Q: What does r2SCAN+SOC give for BaHgS2 (Pmc2_1)?
A: The undoped Seebeck coefficient (a, 900 K) is -615 μV/K, the undoped Seebeck coefficient (b, 900 K) is -729 μV/K and the undoped Seebeck coefficient (c, 900 K) is -453 μV/K.

Task: estimate the r2SCAN+SOC result for BaAlSiH (P3m1) (remark: The undoped crystal's own electrons and holes change the coefficient by 10 μV/K or more up to 10¹⁹ per cm³ at 900 K, and the second set's often at heavier doping and lower temperature too. Those values hang on the gap, and on giving electrons and holes the same relaxation time. r2SCAN usually makes a gap too narrow. HSE06 gives these bands a gap of 1.18 eV).
Answer: undoped Seebeck coefficient (600 K) -335 μV/K and undoped Seebeck coefficient (900 K) -262 μV/K